Nb2W [I4/mmm] was studied in r2SCAN, where its hull distance equals 14 meV atom⁻¹, its E_coh equals 6.97 eV/atom, its DOS at the Fermi level equals 0.99 per eV per atom, its unrenormalized Sommerfeld coefficient γ_0 equals 6.99 mJ/(mol K²), its density ρ equals 11.89 g cm⁻³ and its E_form (SOC) equals -0.014 eV/atom.

V2FeCo2 [Cmc21] was studied in r2SCAN, where its hull distance equals 218 meV atom⁻¹, its E_coh equals 4.66 eV/atom, its DOS at the Fermi level equals 0.61 per eV per atom, its unrenormalized Sommerfeld coefficient γ_0 equals 7.25 mJ/(mol K²) and its density ρ equals 7.73 g cm⁻³.

Within r2SCAN, Ca2Rh3PtSn4 [P-4m2] is found to have a hull distance of 56 meV atom⁻¹, an E_coh of 4.59 eV/atom, a DOS at the Fermi level of 0.60 per eV per atom, an unrenormalized Sommerfeld coefficient γ_0 of 14.2 mJ/(mol K²), a density ρ of 8.22 g cm⁻³ and an E_form (SOC) of -0.661 eV/atom.

Within r2SCAN, NiPtZn2 [Pmmn] is found to have a hull distance of 27 meV atom⁻¹, an E_coh of 3.75 eV/atom, a DOS at the Fermi level of 0.34 per eV per atom, an unrenormalized Sommerfeld coefficient γ_0 of 3.24 mJ/(mol K²), a density ρ of 12.28 g cm⁻³ and an E_form (SOC) of -0.412 eV/atom.

intermetallic Y3Co3In [Cmcm] was studied in r2SCAN, where its hull distance equals 100 meV atom⁻¹, its E_coh equals 4.34 eV/atom, its DOS at the Fermi level equals 0.64 per eV per atom, its unrenormalized Sommerfeld coefficient γ_0 equals 10.64 mJ/(mol K²) and its density ρ equals 6.53 g cm⁻³.

Hf2WIn [P4/mmm] was studied in r2SCAN, where its hull distance equals 32 meV atom⁻¹, its E_coh equals 5.95 eV/atom, its DOS at the Fermi level equals 0.46 per eV per atom, its unrenormalized Sommerfeld coefficient γ_0 equals 4.36 mJ/(mol K²), its density ρ equals 13.63 g cm⁻³ and its E_form (SOC) equals -0.172 eV/atom.

intermetallic NiRhZnIn [F-43m] was studied in r2SCAN, where its hull distance equals 75 meV atom⁻¹, its E_coh equals 3.80 eV/atom, its DOS at the Fermi level equals 0.51 per eV per atom, its unrenormalized Sommerfeld coefficient γ_0 equals 4.84 mJ/(mol K²) and its density ρ equals 9.95 g cm⁻³.

Within r2SCAN, ZrMn2GeC [Cmcm] is found to have a hull distance of 132 meV atom⁻¹, an E_coh of 5.11 eV/atom, a DOS at the Fermi level of 0.41 per eV per atom, an unrenormalized Sommerfeld coefficient γ_0 of 4.90 mJ/(mol K²) and a density ρ of 6.87 g cm⁻³.

LaYCr2C3 (lanthanum yttrium chromium carbide) [Cm] was studied in r2SCAN, where its hull distance equals 43 meV atom⁻¹, its E_coh equals 5.66 eV/atom, its DOS at the Fermi level equals 0.48 per eV per atom, its unrenormalized Sommerfeld coefficient γ_0 equals 7.98 mJ/(mol K²) and its density ρ equals 6.05 g cm⁻³.

Hg2GeSe [Pmn21] was studied in r2SCAN+rVV10, where its hull distance equals 42 meV atom⁻¹, its E_coh equals 2.15 eV/atom, its DOS at the Fermi level equals 0.15 per eV per atom, its unrenormalized Sommerfeld coefficient γ_0 equals 1.36 mJ/(mol K²), its density ρ equals 9.22 g cm⁻³ and its E_form (SOC) equals -0.084 eV/atom.

TiTaN (titanium tantalum nitride) [P3m1] was studied in r2SCAN, where its hull distance equals 42 meV atom⁻¹, its E_coh equals 7.08 eV/atom, its DOS at the Fermi level equals 0.26 per eV per atom, its unrenormalized Sommerfeld coefficient γ_0 equals 1.80 mJ/(mol K²), its density ρ equals 10.52 g cm⁻³ and its E_form (SOC) equals -1.267 eV/atom.

Y4NiS3 [P2/c] was studied in r2SCAN, where its hull distance equals 29 meV atom⁻¹, its E_coh equals 5.54 eV/atom, its DOS at the Fermi level equals 0.40 per eV per atom, its unrenormalized Sommerfeld coefficient γ_0 equals 7.52 mJ/(mol K²) and its density ρ equals 4.91 g cm⁻³.

Within r2SCAN, intermetallic Sc4FeRu [P4/mmm] is found to have a hull distance of 61 meV atom⁻¹, an E_coh of 4.75 eV/atom, a DOS at the Fermi level of 0.58 per eV per atom, an unrenormalized Sommerfeld coefficient γ_0 of 8.16 mJ/(mol K²) and a density ρ of 4.76 g cm⁻³.

intermetallic Ti5WIr4 [P4/mmm] was studied in r2SCAN, where its hull distance equals 78 meV atom⁻¹, its E_coh equals 6.74 eV/atom, its DOS at the Fermi level equals 0.84 per eV per atom, its unrenormalized Sommerfeld coefficient γ_0 equals 19.7 mJ/(mol K²), its density ρ equals 13.13 g cm⁻³ and its E_form (SOC) equals -0.745 eV/atom.

Ca3Ni4As4 (calcium nickel arsenide) [Pmmm] was studied in r2SCAN, where its hull distance equals 34 meV atom⁻¹, its E_coh equals 4.10 eV/atom, its DOS at the Fermi level equals 0.50 per eV per atom, its unrenormalized Sommerfeld coefficient γ_0 equals 12.9 mJ/(mol K²) and its density ρ equals 5.61 g cm⁻³.

Within r2SCAN, Sc4AgZnGa2 [R-3m] is found to have a hull distance of 13 meV atom⁻¹, an E_coh of 3.79 eV/atom, a DOS at the Fermi level of 0.68 per eV per atom, an unrenormalized Sommerfeld coefficient γ_0 of 12.88 mJ/(mol K²) and a density ρ of 5.39 g cm⁻³.

Within r2SCAN, NbFe4Si2 (niobium iron silicide) [P42/mnm] is found to have a hull distance of 120 meV atom⁻¹, an E_coh of 5.16 eV/atom, a DOS at the Fermi level of 0.72 per eV per atom, an unrenormalized Sommerfeld coefficient γ_0 of 11.90 mJ/(mol K²) and a density ρ of 6.95 g cm⁻³.

Within r2SCAN, intermetallic Co3RuGa4 [Pmmm] is found to have a hull distance of 28 meV atom⁻¹, an E_coh of 4.21 eV/atom, a DOS at the Fermi level of 0.25 per eV per atom, an unrenormalized Sommerfeld coefficient γ_0 of 4.80 mJ/(mol K²) and a density ρ of 9.46 g cm⁻³.

Within r2SCAN, intermetallic YHfCu2 [P4/mmm] is found to have a hull distance of 59 meV atom⁻¹, an E_coh of 4.72 eV/atom, a DOS at the Fermi level of 0.79 per eV per atom, an unrenormalized Sommerfeld coefficient γ_0 of 7.44 mJ/(mol K²), a density ρ of 8.75 g cm⁻³ and an E_form (SOC) of -0.154 eV/atom.

Within r2SCAN, intermetallic La4NiAg3 [Pmm2] is found to have a hull distance of 29 meV atom⁻¹, an E_coh of 3.86 eV/atom, a DOS at the Fermi level of 0.89 per eV per atom, an unrenormalized Sommerfeld coefficient γ_0 of 16.80 mJ/(mol K²) and a density ρ of 7.12 g cm⁻³.

Sc2Ru2Ga [Immm] was studied in r2SCAN, where its hull distance equals 86 meV atom⁻¹, its E_coh equals 5.24 eV/atom, its DOS at the Fermi level equals 0.56 per eV per atom, its unrenormalized Sommerfeld coefficient γ_0 equals 6.65 mJ/(mol K²) and its density ρ equals 6.86 g cm⁻³.

intermetallic YSc2Al3 [P4/mmm] was studied in r2SCAN, where its hull distance equals 27 meV atom⁻¹, its E_coh equals 4.28 eV/atom, its DOS at the Fermi level equals 0.38 per eV per atom, its unrenormalized Sommerfeld coefficient γ_0 equals 5.34 mJ/(mol K²) and its density ρ equals 3.50 g cm⁻³.

intermetallic MgRhPdGa [F-43m] was studied in r2SCAN, where its hull distance equals 31 meV atom⁻¹, its E_coh equals 4.24 eV/atom, its DOS at the Fermi level equals 0.41 per eV per atom, its unrenormalized Sommerfeld coefficient γ_0 equals 3.88 mJ/(mol K²) and its density ρ equals 8.81 g cm⁻³.

intermetallic V5Mn [Imma] was studied in r2SCAN, where its hull distance equals 13 meV atom⁻¹, its E_coh equals 4.49 eV/atom, its DOS at the Fermi level equals 1.07 per eV per atom, its unrenormalized Sommerfeld coefficient γ_0 equals 15.12 mJ/(mol K²) and its density ρ equals 6.58 g cm⁻³.